Computed values

V4Mo3Cr (P4/mmm) / r2SCAN / small-sphere absorption in water over the 400–700 nm range: 9.5 μm²/μm³ / small-sphere absorption in water over the 700–1350 nm range: 4.3 μm²/μm³
Mg₂Si₂P₃As (C2, No. 5) / PBEsol+D3 (remark: doubtful: it includes the strain energy of another functional's geometry) / ΔH_f: -0.41 eV/atom
Ag₂Bi₂NpS₆ (C2/m, No. 12) / r2SCAN+rVV10 / largest local spin moment inside an integration sphere: 2.97 μ_B
MgScHfS₄ (Imma, No. 74) / r2SCAN / absolute value of eQV_zz/h at the scandium nucleus: 2.21 MHz / highest NQR transition frequency for Sc: 0.430 MHz / zz component of the Hf electric-field-gradient tensor in its principal axis system: -3.40 ×10²¹ V/m² / electric field gradient asymmetry η at the hafnium nucleus: 0.47 / absolute value of eQV_zz/h at the hafnium nucleus: 277 MHz / highest NQR transition frequency for Hf: 58.0 MHz
(101̄0)-oriented WCo surface (R3̄m, No. 166), 5.4 Å film / PBEsol / net magnetization: 0.36 Bohr magnetons per atom
ordered Ge₀.₅Si₀.₅ (C2/m, No. 12) / r2SCAN / average second-order on-site IFC of Ge atoms: 196 N/m / average second-order on-site IFC of Si atoms: 209 N/m
Y₂GaSbO₇ (Imma, No. 74) / r2SCAN / E_above_hull: 2 meV per atom / cohesive energy (E_coh): 5.87 eV/atom / calculated density: 6.04 g cm⁻³ / ΔE_f with SOC: -2.816 eV/atom
LaCdGaTiO₆ (Pc, No. 7) / r2SCANh / net magnetization: 0.00 Bohr magnetons per atom
As₁₄In₂Te₁₉ (P1, No. 1), far pair / PET-MAD-S 1.6+D3(BJ) (machine-learned potential) (remark: doubtful) / pair interaction energy (negative = attractive): -0.190 eV
Sr2Cu3Zn8Al6 (R-3m), (11-20) surface / PBEsol / specific surface energy: 1.11 J m-2
Pt3Sn(111) on ZnO(10−10) (wurtzite structure) / r2SCAN+rVV10 (remark: this method failed a lab check: a work of adhesion's change between two substrates) / work of separation (WoS): 1.46 J m-2 / adhesion work (no more than twice the surface energy of the metal): 1.46 J m-2
BaSi2B2O8 (Pnma) / r2SCAN / zz component of the B electric-field-gradient tensor in its principal axis system: -0.34 ×10²¹ V/m² / electric field gradient asymmetry η at the boron nucleus: 0.62 / absolute value of eQV_zz/h at the boron nucleus: 0.336 MHz / highest NQR transition frequency for B: 0.179 MHz
chalcophanite (ZnMn₃O₇·3H₂O) / r2SCAN+U+rVV10 / root-mean-square displacement of hydrogen along the c axis at 298 K: 0.219 angstrom / r.m.s. amplitude of thermal vibration of H transverse to the c-axis at T = 298 K: 0.214 angstrom
Y₄ZnInAl₂ (R3̄m, No. 166) / r2SCAN / ρ × λ (worst axis): 29.5 ×10⁻¹⁶ Ω m²
Sr₂NCl (P6₃/mmc, No. 194) / PBEsol / lowest ω_opt(Γ) (< 0 if imaginary): 42.10 cm-1 / orientation-averaged phonon thermal conductivity at 300 K: 3.741 W/(m K) / lattice thermal conductivity perpendicular to the c axis at 300 K: 4.690 W/(m K) / κ_L,c(300 K): 1.844 W/(m K) / orientation-averaged phonon thermal conductivity at 300 K for isotopically pure material: 3.800 W/(m K)
ScAgIn (P6₃/mmc, No. 194) / r2SCAN / interband contribution to ε_2 at 3 eV: 11 / interband contribution to ε_2 at 5 eV: 7.2
CdPbGeO4 (Pmc21), -0.8% biaxial strain in the (100) plane / MACE-MPA-0 (machine-learned potential) (remark: without LO-TO splitting) / highest-frequency Γ mode without LO–TO splitting: 457 cm-1
Zn6S3Se2Te (R3m) / Stillinger-Weber (force field) (remark: without LO-TO splitting) / highest-frequency Γ mode without LO–TO splitting: 448 cm-1
(100)-oriented BaGd₂PdO₅ surface (P4/mbm, No. 127), Gd-terminated, with 2 O beneath / r2SCAN / out-of-plane displacement of outer gadolinium atoms (positive away from the slab centre): -0.27 angstrom
Mn₂OF₃ (Amm2, No. 38) / r2SCAN+U / atomic volume: 12.0 Å³/atom
Pb₅Zr₃Ti₂O₁₅ (Cmm2, No. 35) / r2SCAN / P_s: 86.6 μC cm⁻² / switching energy barrier ΔE (upper limit): 39.8 meV per atom / upper bound on the polar well depth: 39.8 meV per atom / upper limit of the intrinsic coercive field: 8.2 MV/cm / excess energy of the non-polar reference phase over the polar crystal: 39.8 meV per atom [expt.: PbZr0.6Ti0.4O3 (alloy, perovskite): spontaneous polarisation = 26.1 μC/cm² (saturation polarisation, sputtered film)]
MnPt₂Al (Cmmm, No. 65) / EV93 (remark: not the ground state) / net magnetization: 1.06 Bohr magnetons per atom
Zr₂Mn₃Ir (R3̄m, No. 166) / r2SCAN / zz component of the Zr electric-field-gradient tensor in its principal axis system: -2.06 ×10²¹ V/m² / electric field gradient asymmetry η at the zirconium nucleus: 0.15 / absolute value of eQV_zz/h at the zirconium nucleus: 8.76 MHz / highest NQR transition frequency for Zr: 2.62 MHz / zz component of the Mn electric-field-gradient tensor in its principal axis system: -3.61 ×10²¹ V/m² / electric field gradient asymmetry η at the manganese nucleus: 0.36
tetragonal scheelite LuNbO₄ / PET-OMat-S (machine-learned potential) (remark: without LO-TO splitting) / highest-frequency Γ mode without LO–TO splitting: 768 cm-1